First-principles data

Q: What does r2SCAN+rVV10 give for a-InAlSiSnOx (In:Al:Si:Sn = 38:23:20:19) (remark: a learned potential made the glass)?
A: The vibrational entropy at 300 K is 2.16 k_B per atom and the zero-point energy is 78.1 meV/atom.

Q: What does r2SCAN+rVV10 give for amorphous Si74Al26 oxynitride with 8% N (remark: a learned potential made the glass)?
A: The vibrational entropy at 300 K is 1.66 k_B per atom and the zero-point energy is 102 meV/atom.

Task: estimate the r2SCAN+rVV10 result for a-SnInSiWOx (Sn:In:Si:W = 64:17:10:9) (remark: a learned potential made the glass).
Answer: vibrational entropy at 300 K 2.37 k_B per atom and zero-point energy 71.9 meV/atom

Q: What does r2SCAN+rVV10 give for amorphous aluminum silicon oxide (Si/(Al+Si) = 0.18) (remark: a learned potential made the glass)?
A: The vibrational entropy at 300 K is 1.56 k_B per atom and the zero-point energy is 94.1 meV/atom.

Q: What does r2SCAN+rVV10 give for a-B–C–N (30 at.% B, 56 at.% C and 14 at.% N, density 2.801 g/cm³) (remark: a learned potential made the glass)?
A: The vibrational entropy at 300 K is 0.647 k_B per atom and the zero-point energy is 153 meV/atom.

Q: What does r2SCAN+rVV10 give for a-Si-Ba-Mg-O-N (cation ratio Si:Ba:Mg = 59:28:13, N/(N+O) = 0.43) (remark: a learned potential made the glass)?
A: The vibrational entropy at 300 K is 2.10 k_B per atom and the zero-point energy is 88.2 meV/atom.

Task: estimate the r2SCAN+rVV10 result for amorphous Zn67Ge25Ga8 oxide (remark: a learned potential made the glass).
Answer: vibrational entropy at 300 K 2.65 k_B per atom and zero-point energy 65.4 meV/atom

Task: estimate the r2SCAN+rVV10 result for amorphous La40Hf33Al27 oxide (remark: a learned potential made the glass).
Answer: vibrational entropy at 300 K 2.54 k_B per atom and zero-point energy 66.3 meV/atom

Task: estimate the r2SCAN+rVV10 result for a-Si0.378C0.427N0.195:H (18 at.% H, density 2.638 g/cm³) (remark: a learned potential made the glass).
Answer: vibrational entropy at 300 K 1.016 k_B per atom and zero-point energy 149 meV/atom

Task: estimate the r2SCAN+rVV10 result for a-Si-B-O-N (cation ratio Si:B = 67:33, N/(N+O) = 0.18) (remark: a learned potential made the glass).
Answer: vibrational entropy at 300 K 1.54 k_B per atom and zero-point energy 114 meV/atom

Q: What does r2SCAN+rVV10 give for a-TaSiOx (Ta:Si = 55:45) (remark: a learned potential made the glass)?
A: The vibrational entropy at 300 K is 2.13 k_B per atom and the zero-point energy is 85.6 meV/atom.

Q: What does r2SCAN+rVV10 give for a-Sb–Se–S (15 at.% Sb, 54 at.% Se and 31 at.% S) (remark: a learned potential made the glass)?
A: The vibrational entropy at 300 K is 4.93 k_B per atom and the zero-point energy is 28.6 meV/atom.

Q: What does r2SCAN+rVV10 give for amorphous Ga29In29Sn29Zn13 oxide (remark: a learned potential made the glass)?
A: The vibrational entropy at 300 K is 2.50 k_B per atom and the zero-point energy is 65.7 meV/atom.

Q: What does r2SCAN+rVV10 give for a-In–Ge–Se (11 at.% In, 19 at.% Ge and 70 at.% Se) (remark: a learned potential made the glass)?
A: The vibrational entropy at 300 K is 4.96 k_B per atom and the zero-point energy is 26.8 meV/atom.

Q: What does r2SCAN+rVV10 give for a-HfScOx (Hf:Sc = 51:49) (remark: a learned potential made the glass)?
A: The vibrational entropy at 300 K is 2.30 k_B per atom and the zero-point energy is 68.1 meV/atom.

Q: What does r2SCAN give for amorphous Fe59B32Cr9 (remark: a learned potential made the glass)?
A: The vibrational entropy at 300 K is 2.60 k_B per atom and the zero-point energy is 57.8 meV/atom.

Q: What does r2SCAN+rVV10 give for a-AlLuHfOx (Al:Lu:Hf = 46:38:16) (remark: a learned potential made the glass)?
A: The vibrational entropy at 300 K is 2.26 k_B per atom and the zero-point energy is 74.2 meV/atom.

Task: estimate the r2SCAN+rVV10 result for a-Ge–S (49 at.% Ge and 51 at.% S) (remark: a learned potential made the glass).
Answer: vibrational entropy at 300 K 3.96 k_B per atom and zero-point energy 36.4 meV/atom

Task: estimate the r2SCAN+rVV10 result for a-SnZnGaAlOx (Sn:Zn:Ga:Al = 57:20:14:9) (remark: a learned potential made the glass).
Answer: vibrational entropy at 300 K 2.36 k_B per atom and zero-point energy 69.3 meV/atom

Q: What does r2SCAN give for Fe–Ni–Cr–Si–B metallic glass (37 at.% Fe, 36 at.% Ni, 5 at.% Cr, 10 at.% Si and 12 at.% B) (remark: a learned potential made the glass; some cells are partly ordered)?
A: The vibrational entropy at 300 K is 3.22 k_B per atom and the zero-point energy is 44.8 meV/atom.

Q: What does r2SCAN+rVV10 give for amorphous Si90Y10 oxide (remark: a learned potential made the glass; the cells have voids)?
A: The vibrational entropy at 300 K is 1.78 k_B per atom and the zero-point energy is 101 meV/atom.

Task: estimate the r2SCAN+rVV10 result for a-Si-Hf-La-O-N (cation ratio Si:Hf:La = 35:34:31, N/(N+O) = 0.29) (remark: a learned potential made the glass).
Answer: vibrational entropy at 300 K 2.36 k_B per atom and zero-point energy 76.5 meV/atom

Task: estimate the r2SCAN+rVV10 result for a-Si–Te–Se (39 at.% Si, 11 at.% Te and 50 at.% Se) (remark: a learned potential made the glass).
Answer: vibrational entropy at 300 K 4.10 k_B per atom and zero-point energy 40.0 meV/atom

Q: What does r2SCAN+rVV10 give for a-Al-Si-O-N (cation ratio Al:Si = 90:10, N/(N+O) = 0.27) (remark: a learned potential made the glass)?
A: The vibrational entropy at 300 K is 1.50 k_B per atom and the zero-point energy is 94.1 meV/atom.

Task: estimate the r2SCAN+rVV10 result for a-SnGaZnOx (Sn:Ga:Zn = 63:27:10) (remark: a learned potential made the glass).
Answer: vibrational entropy at 300 K 2.37 k_B per atom and zero-point energy 68.8 meV/atom

Q: What does r2SCAN+rVV10 give for a-Hf-La-O-N (cation ratio Hf:La = 57:43, N/(N+O) = 0.28) (remark: a learned potential made the glass)?
A: The vibrational entropy at 300 K is 2.83 k_B per atom and the zero-point energy is 59.1 meV/atom.

Q: What does r2SCAN+rVV10 give for a-SiB (atomic ratio Si:B = 64:36, density 2.424 g/cm³) (remark: a learned potential made the glass)?
A: The vibrational entropy at 300 K is 1.97 k_B per atom and the zero-point energy is 77.1 meV/atom.

Task: estimate the r2SCAN+rVV10 result for amorphous As50Sn15Te35 (remark: a learned potential made the glass).
Answer: vibrational entropy at 300 K 5.41 k_B per atom and zero-point energy 22.0 meV/atom

Task: estimate the r2SCAN result for W–B metallic glass (62 at.% W and 38 at.% B) (remark: a learned potential made the glass).
Answer: vibrational entropy at 300 K 3.09 k_B per atom and zero-point energy 55.6 meV/atom

Task: estimate the r2SCAN+rVV10 result for a-Si-Al-O-N (cation ratio Si:Al = 70:30, N/(N+O) = 0.31) (remark: a learned potential made the glass).
Answer: vibrational entropy at 300 K 1.48 k_B per atom and zero-point energy 103 meV/atom

Task: estimate the r2SCAN+rVV10 result for a-B–C (69 at.% B and 31 at.% C, density 2.101 g/cm³) (remark: a learned potential made the glass).
Answer: vibrational entropy at 300 K 0.902 k_B per atom and zero-point energy 126 meV/atom

Task: estimate the r2SCAN+rVV10 result for amorphous C60B40 at 2.356 g/cm³ (remark: a learned potential made the glass).
Answer: vibrational entropy at 300 K 0.789 k_B per atom and zero-point energy 140 meV/atom